Simulation summary

Calculations on TiMnGa2 in Cmmm with SevenNet-l3i5 (machine-learned potential) yield a cell volume V (16 atoms) of 230.4 Å³.

With PBEsol, we obtain for Zn2SnSe2Te in Imm2 a volume of the unit cell of 267.2 Å³ and a number of atoms in the cell of 12.

With r2SCAN, we obtain for SrPtIn4 in Cmcm a volume of the unit cell (24 atoms) of 590.9 Å³.

With revPBE, we obtain for corundum-type Co4Nb2O9 a volume of the unit cell of 334.2 Å³ and a number of atoms in the cell of 30.

Calculations on NaLaZr2O6 in C2/c with MACE-MPA-0 (machine-learned potential) yield a cell volume V (40 atoms) of 700.9 Å³.

With r2SCAN, we obtain for epsilon-Bi2O3 a conventional cell volume (Z = 4) of 361.5 Å³.

Calculations on SrCaRh2Ge2 in P4mm with PBEsol yield a unit cell volume of 127.1 Å³ and a number of formula units Z of 1.

Calculations on Hf2CN in R-3m with r2SCAN yield a cell volume V (hexagonal axes) of 144.7 Å³ and a number of atoms in the cell of 12.

Calculations on Cd4SSe2Te in R3m with LDA yield a conventional cell volume (hexagonal axes) of 538.3 Å³ and a number of formula units Z of 3.

Calculations on CaIn2O4 in Pnma with r2SCAN yield a unit cell volume (Z = 4) of 352.2 Å³.

With r2SCAN, we obtain for Zn2Au2O3 in P-1 a unit-cell volume of 745.9 Å³ and a number of atoms in the cell of 56.

Calculations on CdHgTe2 in P3m1 with Stillinger-Weber (force field) yield a conventional cell volume of 135.3 Å³ and a number of formula units Z of 1.

Calculations on Mo3S3Se2Te in P3m1 with rVV10 yield a conventional cell volume (Z = 1) of 185.7 Å³.

Calculations on LaPdAuIn2 in P4/nmm with PBE yield a unit cell volume of 242.2 Å³, a number of formula units Z of 2 and a volume per atom of 24.22 Å³.

Calculations on RbInHf2O6 in P4/mmm with PBEsol yield a unit cell volume (Z = 1) of 148.3 Å³.

Calculations on K3AgCr2O8 in P-3m1 with PBE yield a conventional cell volume (Z = 1) of 234.4 Å³ and a volume per atom of 16.74 Å³.

With r2SCAN+D4, we obtain for Lu2YC in P3m1 a unit cell volume of 188.5 Å³ and a number of formula units Z of 2.

Calculations on W3GaC2 in P6_3/mmc with HSE06 yield a unit cell volume of 147.5 Å³ and a number of formula units Z of 2.

Calculations on InGaAlP3 in Cm with AM05 yield a conventional cell volume of 262.8 Å³ and a number of formula units Z of 2.

With PBEsol, we obtain for Y2Rh2Cu in Immm a unit cell volume of 187.7 Å³ and a number of formula units Z of 2.

With PET-OMat-S (machine-learned potential), we obtain for FeTaN2 in P-6m2 a cell volume of 41.03 Å³ and a number of formula units Z of 1.

With r2SCAN, we obtain for TaNiB in Cmcm a unit cell volume (12 atoms) of 131.7 Å³ and a volume per atom of 10.98 Å³.

With r2SCAN, we obtain for CaY3Co8P8 in P4/mmm a unit-cell volume (20 atoms) of 275.8 Å³.

With LDA, we obtain for Mo2SeTe3 in P3m1 a unit cell volume of 135.2 Å³ and a number of formula units Z of 1.

Calculations on Cs2OsBr2F4 in Fmmm with r2SCAN+rVV10 yield a unit cell volume (36 atoms) of 853.6 Å³ and a volume per atom of 23.71 Å³.

Calculations on rock-salt NaCl with HSE06 yield a unit cell volume (Z = 4) of 180.7 Å³.

Calculations on Cu3Pd2PtO6 in Pmna with r2SCAN yield a volume of the unit cell (Z = 2) of 279.4 Å³ and a volume per atom of 11.64 Å³.

Calculations on Ta2NbWO8 in Imm2 with PET-MAD-S 1.6 (machine-learned potential) yield a unit cell volume of 278.8 Å³, a number of formula units Z of 2 and a volume per atom of 11.62 Å³.

With r2SCAN, we obtain for CsSrP in P4/nmm a cell volume (6 atoms) of 234.2 Å³.

Calculations on Li5PTe in P4/mmm with LDA yield a volume of the conventional unit cell (Z = 1) of 113.4 Å³.

Calculations on Li4Zn4AsP3 in P-43m with PBE yield a cell volume (12 atoms) of 195.6 Å³ and a volume per atom of 16.30 Å³.

Calculations on MnFe8Ni3 in Pmmm with HSE06 yield a unit cell volume (Z = 1) of 149.3 Å³.